Computed values

Calculations on NiCoP2S6 (space group C2) with r²SCAN+rVV10 yield a computed bandgap in the monolayer limit of 1.13 eV and a computed monolayer direct band gap of 1.15 eV. Calculations on a barium substitutional on rubidium in ThRb₂F₆ (space group P-62m) with r²SCAN with HSE06 band edges (remark: further charges may be stable) yield a zero-phonon energy for hole capture at a centre of charge 0 of 7.02 eV, a lattice relaxation energy for hole capture by the 0 charge state of 1.48 eV, an average phonon energy ⟨ħω⟩ for hole trapping at a defect of charge 0 of 47 meV, a Huang–Rhys factor S (lower bound, hole capture, q = 0) of 31.6, a classical nonradiative hole-trapping barrier (defect charge 0 before capture) of 5.15 eV and an E<sub>em</sub> (radiative h⁺ capture, initial charge 0) of 5.53 eV. Calculations on Ga<sub>2</sub>CrMoO<sub>6</sub> (space group C2/c, #15) (at 600 K) with r²SCAN+U yield a force from third-order IFCs as % of that from second-order IFCs at classical thermal displacements of 21, a percent of heat-carrying phonon scattering due to four-phonon processes of 7 and a 100 × κ<sub>C</sub>/(κ<sub>P</sub> + κ<sub>C</sub>) of 4. Calculations on Ga<sub>2</sub>TaPO<sub>8</sub> (space group Cmmm, #65) (at 6 GPa) with r2SCAN meta-GGA yield a V/N of 9.5 Å³/atom.